| compound | space group | case | method | remark | work function [eV] | observed |
|---|---|---|---|---|---|---|
| Tc₂SBr₂Cl₄ | C2/m | (301) surface plane | r²SCAN+rVV10 | - | 6.28 | - |
| Ti₅TaO₁₂ | C2/m | (110) surface plane, outermost layer O, subsurface O and 2 Ti | DFT (r2SCAN) | - | 4.07 | - |
| C15 LuRh₂ | - | (311) surface plane, outermost layer Lu, subsurface 3 Rh | DFT (r2SCAN) | - | 3.88 | - |
| Mg₂Ni₂Sn | Immm | (001) surface plane, NSP calculation | r²SCAN+rVV10 | - | 3.22 | - |
| YCr6Ge6 | Amm2 | (011) surface, ending in 2 Ge over Y | DFT (r2SCAN) | - | 3.84 | - |
| L10 iron platinum | - | (101) surface plane, outermost layer FePt, subsurface FePt | DFT (r2SCAN) | - | 4.74 | - |
| Mo2SSe2Te | - | As substituting for Se (site 2 of 2) in a sheet, 1 in 12 | r²SCAN+D3(BJ)-ATM | doubtful | 4.96 | - |
| Ir₃Rh | P6₃/mmc | (0001) surface plane, 4.4 Å thick film | DFT (LDA) | - | 5.41 | - |
| ZrIrSi | Pnma | (101) surface plane | DFT (r2SCAN) | - | 3.67 | - |
| Mo₂AlSi₃ | P3₁12 | (11-20) surface plane | DFT (r2SCAN) | - | 4.39 | - |
| L12 TiZn3 | Pm-3m | (221) surface | DFT (r2SCAN) | - | 4.10 | - |
| CaMg₄Sn₂ | P4₂/mnm | (301) surface plane | DFT (r2SCAN) | - | 3.53 | - |
| Hg | P6/mmm | (0001) surface, ending in half a plane of Hg over 2 Hg | DFT (r2SCAN) | - | 4.23 | Hg (solid, R-3m): work function 4.49 eV (83 to 234 K, photoelectric threshold) |
| YIr₂Ga₂ | P4/nmm | (103) surface plane | DFT (r2SCAN) | - | 4.38 | - |
| WMo₂Cr | P4/mmm | (110) surface plane, 4.3 Å thick film | DFT (PBEsol) | - | 4.61 | - |
| A15 Mo₃Ir | - | (100) surface plane, outermost layer Mo, subsurface Mo₂Ir | DFT (r2SCAN) | - | 4.11 | - |